DFT results

Formula  Space group  Theory  Modulus of elasticity in shear [GPa]  E [GPa]
Ni2Si2Zr  #139  r²SCAN  90  231